DFT results

Crystal  Symmetry  Functional  Second-order elastic constant C<sub>11</sub> [GPa]  Second-order elastic constant C<sub>12</sub> [GPa]  Second-order elastic constant C<sub>13</sub> [GPa]  Second-order elastic constant C<sub>33</sub> [GPa]  Second-order elastic constant C<sub>44</sub> [GPa]  Second-order elastic constant C<sub>66</sub> [GPa]
TaAu2  I4/mmm  r2SCAN  261  131  156  232  70.9  39.2